PBEsol+DMFT predicts that V7Ru in I4/mmm has a Sommerfeld coefficient γ of 27.736 mJ/(mol K²).
PBEsol+DMFT gives Nb$_2$WReS$_8$ in Pmm2, orthorhombic (in the unit cell of Nb$_2$WReSe$_8$) a Sommerfeld coefficient γ of 21.77 mJ/(mol K²).
PBEsol+DMFT predicts that Co$_2$PtNiSi$_4$ in Amm2, orthorhombic has a Sommerfeld coefficient γ of 14.232 mJ/(mol K²).
PBEsol+DMFT predicts that CaRh$_2$GeP in I4mm, tetragonal has a Sommerfeld coefficient γ of 6.980 mJ/(mol K²).
PBEsol+DMFT gives ZrIr2Fe in P4/mmm a Sommerfeld coefficient γ of 35.972 mJ/(mol K²).
PBEsol+DMFT predicts that CaNi$_2$GeSi in P4/nmm, tetragonal has a Sommerfeld coefficient γ of 6.470 mJ/(mol K²).
PBEsol+DMFT predicts that Ru$_2$Si$_3$ in I4/mmm, tetragonal (in the unit cell of Ru$_2$Al$_3$) has a Sommerfeld coefficient γ of 14.085 mJ/(mol K²).
PBEsol+DMFT gives ZrNb2C2 in Immm a Sommerfeld coefficient γ of 3.800 mJ/(mol K²).
PBEsol+DMFT gives the (001) surface of Ti2V2C3 in C2/m (4.9 Å film) a Sommerfeld coefficient γ of 19.215 mJ/(mol K²).
PBEsol+DMFT predicts that Fe6IrPtAl8 in I4/mmm has a Sommerfeld coefficient γ of 70.22 mJ/(mol K²).
PBEsol+DMFT gives MoSnS$_2$Se$_2$ in P-6m2, hexagonal a Sommerfeld coefficient γ of 4.686 mJ/(mol K²).
PBEsol+DMFT gives TaNbW$_2$ in Fm-3m, cubic a Sommerfeld coefficient γ of 6.596 mJ/(mol K²).
PBEsol+DMFT predicts that CrAs$_2$ in P6$_3$/mmc, hexagonal has a Sommerfeld coefficient γ of 1.650 mJ/(mol K²).
PBEsol+DMFT gives Pd$_5$Ag$_2$Te in I4mm, tetragonal a Sommerfeld coefficient γ of 6.560 mJ/(mol K²).
PBEsol+DMFT predicts that Hf$_2$Ir$_2$CoNiAl$_2$ in P-4m2, tetragonal has a Sommerfeld coefficient γ of 21.280 mJ/(mol K²).
PBEsol+DMFT predicts that CoAuInSb in Pm (Pm order with 50% unlike pairs) has a Sommerfeld coefficient γ of 8.528 mJ/(mol K²).